{"compound": "C14H16CdN2O6", "space_group": "P2_1/c", "method": "r²SCAN+rVV10", "conduction-band mass along the layers [m_0]": 14, "conduction-band density-of-states effective mass [m_0]": 15, "NC (300 K) [cm^-3]": 1.4e+21, "CB1–CB2 separation [eV]": 0.00, "hole effective mass [m_0]": 4.3, "in-plane mh* [m_0]": 3.3}
{"compound": "Sb2AsP", "space_group": "Cm", "method": "r²SCAN+rVV10", "conduction-band mass along the layers [m_0]": 1.1, "conduction-band density-of-states effective mass [m_0]": 0.98, "NC (300 K) [cm^-3]": 2.4e+19, "CB1–CB2 separation [eV]": 1.32, "hole effective mass [m_0]": 0.19, "in-plane mh* [m_0]": 0.13}